DFT results

[r2SCAN+U+rVV10] TiGeO3 [I4/m, #87]: Vzz(Ti) = 3.60 ×10²¹ V/m², asymmetry parameter of the electric field gradient at Ti = 0.16, magnitude of e²qQ/h at the Ti site = 21.5 MHz, frequency of the uppermost Ti NQR line = 4.60 MHz, Vzz(Ge) = -23.6 ×10²¹ V/m², asymmetry parameter of the electric field gradient at Ge = 0.21